[r2SCAN+rVV10] KVMoF6 (space group Pmmm, orthorhombic): unit cell volume = 137.2 Å³, number of atoms in the cell = 9, volume per atom = 15.24 Å³
[r²SCAN] LuZnGe (space group P6_3/mmc, hexagonal): volume of the unit cell (12 atoms) = 227.6 Å³
[rigid-ion Morse (force field)] perovskite BaSnO3: cell volume (Z = 1) = 70.20 Å³, volume per atom = 14.04 Å³
[r²SCAN] DyGaO3 (space group Fddd, orthorhombic): unit cell volume (320 atoms) = 3910 Å³
[r2SCAN+rVV10] AgTaS2 (space group P6_3/mmc, hexagonal): cell volume V = 149.1 Å³, number of atoms in the cell = 8
[GGA-PBE] WMo3N2 (space group Imm2, orthorhombic): unit-cell volume = 146.5 Å³, number of formula units Z = 2
[GGA-PBEsol] Cd4Se3S (space group P-43m, cubic): conventional cell volume = 216.9 Å³, number of formula units Z = 1
[r²SCAN] Sc8Ga2Al (space group Immm): cell volume (22 atoms) = 476.1 Å³
[MACE-MPA-0 (machine-learned potential)] TiVGe (space group Pnma): conventional cell volume = 179.8 Å³, number of atoms in the cell = 12
[GAM] Sc3CoAl3Si2 (space group P-62m, hexagonal): conventional cell volume = 140.0 Å³, number of atoms in the cell = 9, volume per atom = 15.56 Å³
[r2SCAN+rVV10] SrPdIn (space group Pnma, orthorhombic): volume of the unit cell = 293.6 Å³, number of formula units Z = 4
[PBE0] Mo2BC (space group Cmcm): unit-cell volume = 162.1 Å³, number of atoms in the cell = 16